[r2SCAN] BaCaCu₂ [Amm2]: formation energy = 0.0 eV per atom
[r2SCAN] Li2Sr6Cr2ON8 [P-1]: formation energy = -1.2 eV per atom
[r2SCAN] La2ZnIn3 [Cm]: formation energy = -0.6 eV per atom
[MACE-MPA-0 (machine-learned potential)] Zr₂PtPd [P2₁/m]: formation energy = -0.9 eV per atom